Computed values

Q: What does HSE06 + spin-orbit coupling give for valence-band holes in tetragonal MgGeP2 (P-4m2)?
A: The highest power factor normalised by the relaxation time at 300 K with a Seebeck coefficient of magnitude no less than 100 microvolts per K is 39 ×10¹⁰ W/(m K² s).

Task: estimate the HSE06 + spin-orbit coupling result for free carriers (electrons) in monoclinic Ag2B2SeS3 (C2).
Answer: highest power factor normalised by the relaxation time at 300 K with a Seebeck coefficient of magnitude no less than 100 microvolts per K 2.5 ×10¹⁰ W/(m K² s), highest power factor normalised by the relaxation time at 600 K with a Seebeck coefficient of magnitude no less than 100 microvolts per K 7.4 ×10¹⁰ W/(m K² s) and highest power factor normalised by the relaxation time at 900 K with a Seebeck coefficient of magnitude no less than 100 microvolts per K 27 ×10¹⁰ W/(m K² s)

Q: What does r2SCAN + spin-orbit coupling give for free carriers (electrons) in monoclinic HfS2 (P2_1/m)?
A: The maximum power factor divided by relaxation time at 300 K is 9.3 ×10¹⁰ W/(m K² s), the maximum power factor divided by relaxation time at 600 K is 27 ×10¹⁰ W/(m K² s) and the maximum power factor divided by relaxation time at 900 K is 46 ×10¹⁰ W/(m K² s).

Q: What does r2SCAN + spin-orbit coupling give for valence-band holes in triclinic BOS (P1) (remark: The undoped crystal's own electrons and holes change the coefficient by 10 μV/K or more up to 10¹⁸ per cm³ at 900 K, and the second set's often at heavier doping and lower temperature too. Those values hang on the gap, and on giving electrons and holes the same relaxation time. r2SCAN usually makes a gap too narrow. HSE06 gives these bands a gap of 2.17 eV)?
A: The maximum power factor divided by relaxation time at 300 K is 4.5 ×10¹⁰ W/(m K² s), the maximum power factor divided by relaxation time at 600 K is 13 ×10¹⁰ W/(m K² s) and the maximum power factor divided by relaxation time at 900 K is 23 ×10¹⁰ W/(m K² s).